With r2SCAN+U, we obtain for AcCdCr2O8 in I-4m2 a largest spin moment within a sphere of 0.72 μB.
With r2SCAN+rVV10, we obtain for NaLa6OsI12 in R-3 a largest spin moment within a sphere of 0.16 μB.
Calculations on C1 F1 N2 V1 in Cmcm with r2SCAN+rVV10 yield a largest spin moment within a sphere of 1.50 μB.
Calculations on Au2 Mo1 Pd5 in I4/mmm with DFT (r2SCAN) yield a largest spin moment within a sphere of 0.88 μB.
Calculations on Ba2 Cu2 La1 O8 Ta1 in P4/mmm with DFT (r2SCAN) yield a largest spin moment within a sphere of 0.51 μB.
With r2SCAN+U+rVV10, we obtain for Cu1 F1 H1 O1 in P21/c a largest spin moment within a sphere of 0.76 μB and a best other order less best altermagnet of -1.5 meV per magnetic atom.
Calculations on Ba1 O8 Ru1 V2 in P-3 with DFT (r2SCAN) yield a largest spin moment within a sphere of 1.08 μB.
Calculations on As2 Fe1 Li1 O7 in C2 with r2SCAN+U yield a largest spin moment within a sphere of 4.01 μB. When As2 Fe1 Li1 O7 (C2) is measured, the ordered moment is 4.28 μB (for Fe, incommensurate spiral structure, neutron powder diffraction).
With r2SCAN+U, we obtain for Ni5SnO4(BO3)2 in Pnma a largest spin moment within a sphere of 1.70 μB, a mean spin splitting in the top 1 eV of filled states of 0.006 eV, a mean spin splitting in the bottom 1 eV of empty states of 0.003 eV and a best other order less best altermagnet of 0.6 meV per magnetic atom.
Calculations on Co1 Ga1 In1 O4 in Imma with r2SCAN+U yield a largest spin moment within a sphere of 2.63 μB and a best other order less best altermagnet of -6.2 meV per magnetic atom.
Calculations on Ag1 K1 Pa1 Se3 in Cmcm with r2SCAN+rVV10 yield a largest spin moment within a sphere of 1.00 μB.
Calculations on CsCrCl3 in C2/c with r2SCAN+U+rVV10 yield a largest spin moment within a sphere of 3.42 μB, a mean spin splitting in the top 1 eV of filled states of 0.042 eV, a mean spin splitting in the bottom 1 eV of empty states of 0.078 eV and a best other order less best altermagnet of -0.2 meV per magnetic atom. Measurements on CsCrCl3 (phase not stated) find an ordered moment of 3.2 μB (for Cr, neutron diffraction).
With r2SCAN+U, we obtain for Br8 Na2 Pu1 Tl1 in P2/m a largest spin moment within a sphere of 4.79 μB.
With r2SCAN+rVV10, we obtain for C20H12MnN2O4 in C2/c a largest spin moment within a sphere of 4.12 μB.
Calculations on MgMnGe2O6 in P21/c with r2SCAN+U yield a largest spin moment within a sphere of 4.18 μB and a best other order less best altermagnet of -0.8 meV per magnetic atom.
Calculations on Br6 Ru1 Tl2 in P4/mnc with r2SCAN+rVV10 yield a largest spin moment within a sphere of 1.33 μB and a best other order less best altermagnet of -18 meV per magnetic atom.